DFT results

Calculations on Ti2B [I4/mcm] with r²SCAN yield a net magnetization of 0.00 μB/atom. With rVV10, we obtain for ZrSn2S3Se3 [P3m1] a C33 of 36.58 GPa, a C44 of 10.27 GPa and a polycrystalline Poisson's ratio ν (Hill average) of 0.262. With r²SCAN, we obtain for Cs2KZn2F7 [I4/mmm] a K quadrupolar coupling constant C_Q (absolute value) of 0.036 MHz, a highest K NQR frequency of 0.018 MHz, a V_zz(Zn) of -3.07 ×10²¹ V/m², a η of the EFG at Zn of 0.00, a Zn quadrupolar coupling constant C_Q (absolute value) of 9.06 MHz and a highest Zn NQR frequency of 2.72 MHz. Calculations on Y2RuCo3 [R-3m] with HISS yield a cell volume per atom of 17.4 A^3/atom. Calculations on the VB2(10-12) [P6/mmm]/HgCdTe2(001) [P-4m2] [zincblende (100)] interface with r²SCAN+rVV10 (remark: this method failed a lab check: work of separation) yield a work of interfacial separation of 1.65 J/m2. Calculations on Mn2Pd3O8 [C2/m] (T/K = 600) with r²SCAN+U yield a cubic-to-harmonic force ratio in percent at classical thermal displacements of 21, a 100 × τ_4ph⁻¹/τ_total⁻¹ for heat-carrying modes of 8 and a coherence contribution to lattice thermal conductivity in percent of 6. Calculations on C12H14N4O5 [P-1] with r²SCAN+rVV10 yield an energy above hull (E_hull) of 176 meV atom⁻¹, a crystal binding energy relative to isolated atoms of 4.91 eV/atom and a calculated density of 1.53 g/cm³. With r²SCAN, we obtain for MgHf2CoIr2Al2 [P-4m2] a V_zz(Co) of 0.49 ×10²¹ V/m², a η of the EFG at Co of 0.00, a Co quadrupolar coupling constant C_Q (absolute value) of 5.02 MHz and a highest Co NQR frequency of 1.08 MHz.